First-principles data

LaMg₉Zn₂ (I4₁/amd) by r2SCAN meta-GGA -> electrons per atom (filled shells, La 5d) 3.0, band centre from the Fermi level (filled shells, La 5d) -1.35 eV, electrons per atom (filled shells, La 4f) 0.1, band centre from the Fermi level (filled shells, La 4f) -0.91 eV, electrons per atom (filled shells, Zn 3d) 10, band centre from the Fermi level (filled shells, Zn 3d) -7.53 eV
Ti₈VSb₂ (Immm) by r2SCAN meta-GGA -> electrons per atom (filled shells, Ti 3d) 3.0, band centre from the Fermi level (filled shells, Ti 3d) -1.34 eV, electrons per atom (filled shells, V 3d) 4.0, band centre from the Fermi level (filled shells, V 3d) -1.33 eV, electrons per atom (filled shells, Sb 5s) 1.5, band centre from the Fermi level (filled shells, Sb 5s) -10.73 eV
La₂FeAl₄Ge₂ (I4/mmm) by r2SCAN meta-GGA -> electrons per atom (filled shells, La 5d) 2.3, band centre from the Fermi level (filled shells, La 5d) -2.38 eV, electrons per atom (filled shells, La 4f) 0.2, band centre from the Fermi level (filled shells, La 4f) -1.73 eV, electrons per atom (filled shells, Fe 3d) 7.1, band centre from the Fermi level (filled shells, Fe 3d) -1.78 eV
CsRbV₂Cl₈ (R3̄) by r2SCAN+U+rVV10 -> electrons per atom (filled shells, Cs 5p) 6.0, band centre from the valence band top (filled shells, Cs 5p) -7.15 eV, electrons per atom (filled shells, Rb 4p) 6.0, band centre from the valence band top (filled shells, Rb 4p) -9.80 eV, electrons per atom (filled shells, V 3d) 3.4, band centre from the valence band top (filled shells, V 3d) -2.12 eV
LaZnAl (Pnma) by r2SCAN meta-GGA -> electrons per atom (filled shells, La 5d) 2.5, band centre from the Fermi level (filled shells, La 5d) -2.21 eV, electrons per atom (filled shells, La 4f) 0.2, band centre from the Fermi level (filled shells, La 4f) -1.45 eV, electrons per atom (filled shells, Zn 3d) 9.9, band centre from the Fermi level (filled shells, Zn 3d) -7.46 eV
Hf₂MnPt (P4/mmm) by r2SCAN meta-GGA -> electrons per atom (filled shells, Hf 5d) 3.1, band centre from the Fermi level (filled shells, Hf 5d) -2.66 eV, electrons per atom (filled shells, Mn 3d) 5.7, band centre from the Fermi level (filled shells, Mn 3d) -2.25 eV, electrons per atom (filled shells, Pt 5d) 8.8, band centre from the Fermi level (filled shells, Pt 5d) -4.40 eV
MnNbPdSe₄ (Cm) by r2SCAN meta-GGA -> electrons per atom (filled shells, Se 4p) 4.5, band centre from the Fermi level (filled shells, Se 4p) -3.64 eV
BaGeOF₄ (Pbcm) by r2SCAN meta-GGA -> electrons per atom (filled shells, O 2p) 5.1, band centre from the valence band top (filled shells, O 2p) -1.92 eV, electrons per atom (filled shells, F 2p) 5.7, band centre from the valence band top (filled shells, F 2p) -3.26 eV
Nd₄N₂Te₃ (Pnma) by r2SCAN+rVV10 -> electrons per atom (filled shells, Te 5p) 4.6, band centre from the valence band top (filled shells, Te 5p) -2.43 eV
C₄H₉Li₂MoNO₉ (C2/m) by r2SCAN+U+rVV10 -> electrons per atom (filled shells, Mo 4d) 3.4, band centre from the valence band top (filled shells, Mo 4d) -3.29 eV, electrons per atom (filled shells, C 2p) 2.4, band centre from the valence band top (filled shells, C 2p) -5.39 eV, electrons per atom (filled shells, O 2p) 4.8, band centre from the valence band top (filled shells, O 2p) -2.60 eV
CaYGa₃O₇ (Cmm2) by r2SCAN meta-GGA -> electrons per atom (filled shells, O 2p) 5.0, band centre from the valence band top (filled shells, O 2p) -1.76 eV
YMnCoB₂ (I4̄m2) by r2SCAN meta-GGA -> electrons per atom (filled shells, B 2p) 2.6, band centre from the Fermi level (filled shells, B 2p) -3.02 eV